DFT results

triclinic CuC3NH4I in P-1, no. 2, H vacancy, Wyckoff site 2i, x = 0.27, y = 0.42, z = 0.03 by HSE06 => (0/-1) thermodynamic transition level above the valence band edge 1.55 eV, (0/-1) thermodynamic transition level below the conduction band edge 0.48 eV